Formula; Space group; Functional; Remark; Formation energy [eV per atom]
KAgAl2Br8; P-3; r2SCAN+rVV10; -; -1.3
SrCaMn8As4; P2/m; r2SCAN; doubtful: the cells may be in different spin or electronic states, so their differences needn't come from the stated change; -0.4
Pd2TiIn; Fm-3m; SCAN; -; -0.7
Mg6AlS8; Fm-3m; r2SCAN; -; -1.5